DFT results

| Crystal | Symmetry | Functional | Remark | Magnetic moment [μB per formula unit] |
|---|---|---|---|---|
| TiReSSe3 | P3m1 | r2SCAN+rVV10+SOC | another spin order may be lower | 0.94 |
| tetragonal As2Co2Sr | No. 139 | r2SCAN | other calculations of this phase find no net moment | 1.22 |
| hexagonal AuB4Nb3 | No. 187 | r2SCAN | - | 0.00 |
| cubic PaRbSe3 | No. 221 | r2SCAN+rVV10 | - | 0.00 |
| rhombohedral Fe4Si | No. 166 | r2SCAN | - | 9.71 |
| trigonal BaCu2P2Sc | No. 164 | r2SCAN | - | 0.00 |
| orthorhombic Ag2SnTe3 | No. 44 | r2SCAN+rVV10 | - | 0.00 |
| Na2S | Pnma | rev-vdW-DF2 | - | 0.00 |
| orthorhombic GeLi2MnO4 | No. 31 | r2SCAN | - | 0.00 |
| tetragonal OsSc5Zn4 | No. 123 | r2SCAN | - | 0.00 |
| ZrMn2Pt3Sb3 | Imm2 | r2SCAN | - | 9.0 |
| monoclinic B5H2KO9 | No. 14 | r2SCAN+rVV10 | - | 0.00 |
| tetragonal Mn2NbNi4Sb4Ti | No. 82 | r2SCAN | - | 9.63 |
| tetragonal FeNi6Zr | No. 123 | AM05 | another spin order may be lower | 4.52 |
| orthorhombic Al8EuFe2 | No. 55 | r2SCAN | - | 0.00 |
| orthorhombic Li2MnS2 | No. 43 | r2SCAN | - | 0.00 |
| NaLi2CoF6 | R3 | r2SCAN+U | - | 0.00 |
| orthorhombic KSb4TlZn4 | No. 26 | r2SCAN | - | 0.00 |
| tetragonal Ca2Ge7O16 | No. 117 | r2SCAN | - | 0.00 |
| YNi4In6 | I-42m | r2SCAN | - | 0.00 |
| monoclinic Cu2PdY8 | No. 12 | r2SCAN | - | 0.86 |
| SmNi2P2 | Fmmm | r2SCAN | - | 0.00 |
| trigonal Eu2O2S | No. 164 | PBEsol+U | - | 12.00 |
| rhombohedral C2K2MgO6 | No. 166 | HSE06+D3 | - | 0.00 |
| hexagonal FeInO3 | No. 194 | r2SCAN+U+rVV10 | - | 0.00 |
| hexagonal As4Co6Hf | No. 187 | r2SCAN | - | 0.00 |
| cubic LaMg2Sr | No. 225 | PBE | - | 0.00 |
| orthorhombic CuMg3O4 | No. 65 | r2SCAN | other calculations of this phase find no net moment | 1.00 |
| monoclinic FeO5Re | No. 9 | r2SCAN+U+rVV10 | - | 0.00 |
| rhombohedral Al3IrTa2 | No. 166 | r2SCAN | - | 0.00 |
| MnMoO4 | Cm | HSE06 | - | 0.00 |
| orthorhombic Al2CaNa2O12P2Si | No. 73 | r2SCAN | - | 0.00 |